Computed values

## Ba2ZnO3 (C2/c)
DFT-r2SCAN results
r2SCAN gap without the coupling: 3.44 eV

## InBiSe4 (P2/c)
MACE-MPA-0 (machine-learned potential) results
remark: without LO-TO splitting
highest zone-center phonon frequency: 231 cm-1

## WZrSi2 (P21/m), on the lattice of WTiSi2
DFT-r2SCAN results
density of states within about 0.2 eV of the Fermi level: 0.344 states/eV per atom

## orthorhombic AlIrHf (Cmcm)
DFT-r2SCAN results
field gradient's asymmetry (Hf): 0.24
field gradient Vzz (Al): 3.33 ×10²¹ V/m²
field gradient's asymmetry (Al): 0.43